DFT results

r2SCAN predicts that orthorhombic Lu<sub>2</sub>ZnS<sub>4</sub> [No. 62] has an energy of formation of -1.93 eV per atom. r2SCAN predicts that Pd2AgAu8 [C2/m] has an energy of formation of -0.08 eV per atom. PBEsol gives rhombohedral YInCO [No. 166] an energy of formation of -1.17 eV per atom. r2SCAN predicts that orthorhombic Cd<sub>2</sub>SnZn<sub>2</sub>Te<sub>5</sub> [No. 44] has an energy of formation of -0.41 eV per atom.